Computed values

When C$_{18}$H$_{10}$O$_{3}$S$_{3}$ (No. 2) is calculated with r²SCAN+rVV10, the E(VB) − E(VB−1) is 0.10 eV.